Computed values

* FeNi12Sb3 in No. 123: r2SCAN volume 12.2 Å³/atom
* La6SeBr8 in No. 148: HSE06 calculated band gap 0.00 eV
* SrIr2In9 in No. 191: r2SCAN volume 24.5 Å³/atom
* ordered Hg0.5Zn0.5Se in No. 33, p-type conduction: r²SCAN with spin–orbit coupling (remark: The undoped crystal's own electrons and holes change the coefficient by 10 μV/K or more up to 10¹⁸ per cm³ at 600 K and up to 10¹⁹ at 900 K, and the second set's often at heavier doping and lower temperature too. Those values, of which some even have their sign reversed, hang on the gap, and on giving electrons and holes the same relaxation time. r2SCAN usually makes a gap too narrow. HSE06 gives these bands a gap of 0.97 eV) Seebeck coefficient at 300 K (doping 1e+18 per cm³) 464 μV/K, Seebeck coefficient at 300 K (doping 1e+19 per cm³) 278 μV/K, Seebeck coefficient at 300 K (doping 1e+20 per cm³) 128 μV/K, Seebeck coefficient at 300 K (doping 1e+21 per cm³) 44 μV/K
* CeS2Cl5 in No. 1: r²SCAN+rVV10 magnetisation 0.052 T
* mercuric sulfide (HgS) in No. 15: r2SCAN shear modulus 11 GPa, Young's modulus 27 GPa
* NiAs(10-10)/Y2O3(110): r²SCAN+rVV10 (remark: this method failed a lab check: work of separation) work of separation 0.806 J/m²
* Mo2Ru3Al2Rh in No. 38: r2SCAN resistivity at 300 K 44.3 μΩ cm
* Rb3AsSe4 in No. 62: r²SCAN+rVV10 shifted to the HSE06 gap calculated onset above band gap 0.23 eV, onset of direct absorption at 10 per μm 2.70 eV, direct absorption at 589 nm 0.00 per μm, efficiency of an ideal solar cell 0.5 μm thick by direct absorption 10.7 %
* BiInNbTe5 in No. 186: r²SCAN+rVV10 formation energy -0.30 eV/atom
* BaAg2O2 in No. 141: r2SCAN mean Bader charge (Ag) 0.42 e, mean Bader charge (Ba) 1.54 e, mean Bader charge (O) -1.19 e
* SrCdAgSn2 in I-4m2: WC volume 25.9 Å³/atom
* Y2CS in No. 194, (21-30) surface plane: r2SCAN surface energy 1.38 J/m2
* Ca2Y3S6 in No. 12: r2SCAN bulk modulus 61 GPa
* ordered CaPdGa0.5Al0.5 in No. 72: r2SCAN resistivity times mean free path along worst axis 41.6 ×10⁻¹⁶ Ω m²
* Fm-3m ScS(100) on Cmcm CrB(010): r²SCAN+rVV10 work of separation 2.40 J/m², shortest distance across 2.33 Å, contact potential -1.55 eV
* CuAu-I ordered InGaAs2 in P-4m2, O on As's site: r²SCAN+rVV10 with HSE06 band edges transition level above valence band (+1/-1) 0.51 eV, transition level below conduction band (+1/-1) 0.19 eV
* LiCuSbO4 in Imma: r2SCAN electron effective mass 4.10 m_e
* La2PdO4 in No. 130, at 600 K: r2SCAN frequency below which heat is carried (50%) 47 cm-1, frequency below which heat is carried (90%) 131 cm-1
* RuHCl6 in C2/m: r²SCAN+rVV10 energy above hull 31 meV/atom, cohesive energy 2.77 eV/atom, density 2.95 g/cm³
* GaAl3O6 in P-1, Si on Al's site, site 2i at 0.2 0.7 0.18, in the growth that favours it most: r²SCAN with HSE06 band edges (remark: further charges may be stable) formation energy with Fermi level in mid gap -0.12 eV
* FeCo7Ir2 in P-1: r2SCAN field gradient Vzz (Fe) -2.57 ×10²¹ V/m², field gradient's asymmetry (Fe) 0.52
* MoFeCoGe in F-43m: LDA magnetic moment 0.57 μB/atom
* CeBeH5 in No. 44: r2SCAN unscreened plasma energy of free electrons 1.20 eV, least unscreened plasma energy over polarisations 1.08 eV, lowest plasmon 15.35 eV, sunlight absorbed by an opaque piece 77 %, daylight through a 10 nm film 70 %, width of hyperbolic range 0.00 eV
* Mg2As2Te2Se3 in P-3m1, temperature: 600, bands: hse06, carriers: electrons, doping: 19: r²SCAN's bands fitted to HSE06's (with spin-orbit coupling) band gap of the bands used, in HSE06 with spin-orbit coupling 1.18 eV
* Ga10Ge2O19 in No. 6: HSE06 calculated least direct gap 3.78 eV
* NiB on AlGaN2(0001): r²SCAN with HSE06 band edges (remark: this method failed its lab check) electron barrier 2.29 eV, hole barrier 1.90 eV
* perovskite lanthanum rhodate, p-type conduction: HSE06 with spin–orbit coupling highest power factor over relaxation time (300 K) 6.7 ×10¹⁰ W/(m K² s), highest power factor over relaxation time (600 K) 20 ×10¹⁰ W/(m K² s), highest power factor over relaxation time (900 K) 30 ×10¹⁰ W/(m K² s)
* CsCeIn2I6 in No. 146: HSE06 sizes of the largest moments within atomic spheres (Ce) 1.01 μB
* Ti4TaV3C4 in R3m, Zr substituting for Ti (site 2 of 2), 1 in 8: HSE06 substitution energy 0.35 eV
* amorphous In2O3, Ag atom occupying an In site (Ag_In), mean over sites: r2SCAN (remark: the same calculation in HSE06 failed its lab check; a learned potential made the glass) transition level above valence band (0/-1) 0.96 eV, transition level above valence band (-1/-2) 1.65 eV
* Cu5F8 in No. 12: r2SCAN magnetic moment 0.23 μB/atom